First-principles data

Within HSE06 (on a learned potential's structures, which DFT didn't relax again where its forces were small, with any size correction from that potential's own relaxations, and in HSE06's lattice), beta-AlAgO2 (remark: here with no correction for the supercell's size) is found to have a migration barrier for O by vacancies in all three directions, by HSE06 of 1.74 eV.